Simulation summary

compound & symmetry & theory & largest linear electro-optic coefficient [pm/V] & largest product of the cubed refractive index and the Pockels coefficient [pm/V] & largest electro-optic n³r normalised to the permittivity along the field [pm/V] \\
\hline
orthorhombic CaLaAl$_3$O$_7$ & Cmm2 & r²SCAN & 0.49 & 2.68 & 0.23 \\